First-principles data

LiBaP (space group Cmcm) / PBEsol (remark: doubtful: differences from other cells or methods may come from unequal k-meshes, smearings or other settings) / average linear thermal expansion coefficient at 300 K: 13.82 10⁻⁶/K / average Grüneisen parameter at 300 K: 1.159